We ran hybrid DFT (HSE06) on Cs2NbV3F12 (space group #166) and found that its magnitude of the largest V magnetic moment within atomic spheres is 2.15 μ_B and its magnitude of the largest Nb magnetic moment within atomic spheres is 0.76 μ_B.
When Fe7Co (space group #139) is calculated with DFT (r2SCAN), the D_calc is 8.06 g/cm^3.
We ran DFT (r2SCAN) on Ag4SiO4 (space group P42/n) (at 300 K) and found that its 3rd-order/2nd-order force ratio in percent for thermal displacements with classical statistics is 19, its % of heat-carrying phonon scattering from 4ph processes is 24 and its off-diagonal contribution to lattice thermal conductivity in percent is 28.
When rock-salt MgO(100) contacted by rock-salt HoS(100) is calculated with r²SCAN+rVV10 with HSE06 band edges (remark: this method failed a lab check: a barrier's change between two metals on one substrate; 4f levels left out), the n-type Schottky barrier is 1.77 eV and the p-type Schottky barrier is 4.92 eV.
We ran DFT (r2SCAN) on CrPd9Ga2 (space group #123) and found that its ρλ along the worst axis is 19.2 ×10⁻¹⁶ Ω m².
We ran r²SCAN shifted to the HSE06 gap on Gd(CN2)Cl (space group P21/m) and found that its long-wavelength index of refraction is 2.05, its optical dielectric constant is 4.21, its refractive index at a wavelength of 589 nm is 2.09, its zero-frequency electronic birefringence Δn(0) is 0.409, its birefringence Δn at 589 nm is 0.443 and its V-number is 35.
When holes in MgCN2 (space group #166) is calculated with HSE06 + SOC, the (PF/τ)_max (300 K) is 15 ×10¹⁰ W/(m K² s), the (PF/τ)_max (600 K) is 43 ×10¹⁰ W/(m K² s) and the (PF/τ)_max (900 K) is 71 ×10¹⁰ W/(m K² s).
We ran HSE06 + SOC on ordered Ba1.5Ca0.5Ge (space group #72) and found that its undoped a-axis Seebeck coefficient at 300 K is -214 μV/K, its undoped a-axis Seebeck coefficient at 600 K is -103 μV/K, its undoped a-axis Seebeck coefficient at 900 K is -62 μV/K and its thermopower S (undoped, b direction, 600 K) is 21 μV/K.
When NaCoPuCl6 (space group #163) is calculated with r²SCAN+U, the mean atoms-in-molecules (AIM) basin volume for Na is 9.8 Å³, the mean atoms-in-molecules (AIM) basin volume for Co is 10.7 Å³, the mean atoms-in-molecules (AIM) basin volume for Pu is 20.6 Å³ and the mean atoms-in-molecules (AIM) basin volume for Cl is 32.1 Å³.
When Ba2Ag7Ga2 (space group #12) is calculated with DFT (r2SCAN), the per-atom electron population of the occupied Ba(5p) states is 6.0, the normalized first moment of the occupied Ba 5p projected density of states about EF is -14.12 eV, the per-atom electron population of the occupied Ag(4d) states is 9.8, the normalized first moment of the occupied Ag 4d projected density of states about EF is -4.92 eV, the per-atom electron population of the occupied Ga(4s) states is 1.6 and the normalized first moment of the occupied Ga 4s projected density of states about EF is -6.24 eV.
We ran DFT (r2SCAN) on BaAu2 (space group #191) and found that its L* (CIELAB colour) is 74, its colour parameter a* is -5, its CIELAB b* (+ yellow, − blue) is 13 and its chroma in the CIE L*a*b* colour space is 14.
When Mg5Hg2Ga (space group #140) is calculated with r²SCAN, from the optical spectrum, the ħω_p (Drude) is 5.74 eV.
We ran DFT (r2SCAN) on ordered Mg0.25Zn0.75O (space group #31) and found that its thermal pressure coefficient along the a axis at 300 K is 2.0 MPa/K, its thermal pressure slope ∂Pth/∂T along b at 300 K is 1.9 MPa/K and its ∂Pc/∂T at constant strain at 300 K is 1.6 MPa/K.
When YNbB4 (space group #191) is calculated with DFT (r2SCAN), the ⟨ε2^inter⟩ (800–2500 nm) is 28.
We ran hybrid DFT (HSE06) on MgV2Mo2S8 (space group #44) and found that its calculated minimum direct band gap is 1.46 eV.
We ran DFT (r2SCAN) on TiCoGa5 (space group #123) and found that its EFG Vzz (Ti) is -1.89 ×10²¹ V/m², its electric field gradient asymmetry η at the titanium nucleus is 0.00, its magnitude of e²qQ/h at the Ti site is 11.3 MHz, its highest-frequency Ti NQR line is 2.42 MHz, its EFG Vzz (Co) is 0.69 ×10²¹ V/m² and its electric field gradient asymmetry η at the cobalt nucleus is 0.00.